Crystal & Symmetry & Functional & Total (electronic + ionic) dielectric constant ε0 for screening of a point charge \\
\hline
Zn2Al3Sb3Te2 & Cmc21 & r2SCAN+rVV10 & 10.9 \\